Computed values

[r2SCAN meta-GGA] Ge₃Si₃N₈ (space group P6̄, no. 174): volume of the unit cell = 158.5 Å³, number of atoms in the cell = 14